Simulation summary

SiGe (space group Fmmm), at 2 GPa by BEEF-vdW -> lowest optical phonon at the zone centre (negative if imaginary) 112.3 cm⁻¹
TiScNa2S4 (space group P2/m, #10) by HSE06 -> sizes of the largest moments within atomic spheres (Ti) 0.82 μB
Al2PdIr2FeTi2 (space group P-4m2, #115), Ru dopant on an Ir site (8-fold site), 1 in 8 by r²SCAN -> lattice constant a 4.239 Å, lattice constant c 6.201 Å, mean distance from the doped site to its 8 nearest neighbours 2.579 Å, change in volume per atom -0.464 %
Rh2PdSn (space group P4/mmm) by r²SCAN -> resistivity times mean free path along worst axis 9.48 ×10⁻¹⁶ Ω m²
ScLaNa2SeS3 (space group Pm, #6) by PBEsol -> calculated smallest direct gap 1.812 eV
SrTe2F11 (space group Ibam, #72) by r²SCAN -> largest spin moment within a sphere 0.27 μB, best other order less best altermagnet -1.0 meV per magnetic atom
TiZrHf2Se8 (space group P2/m, #10) by r2SCAN+D3(BJ) -> volume 24.5 Å³ per atom
MoSbO5 (space group Pc, #7) by HSE06+D3 -> volume 12.4 Å³ per atom
CuBaAs2O7 (space group P2_1/c, #14) by r2SCAN+U -> mean Bader basin volume (Ba) 23.9 Å³, mean Bader basin volume (Cu) 10.9 Å³, mean Bader basin volume (As) 7.7 Å³, mean Bader basin volume (O) 15.6 Å³
CdZn2PbSe2Te2 (space group Cm, #8) by PBEsol -> formation energy -0.39 eV per atom
HfNi2Sb (space group P6_3/mmc, #194), isolated Mn impurity by r²SCAN (remark: it replaces Hf) -> heat of solution at saturation 0.73 eV, change of volume -1.9 Å³ per solute atom, solute moment 4.2 μB
In3CdMgCu3Si4S16 (space group P-4, #81) by r²SCAN -> formation energy -0.78 eV per atom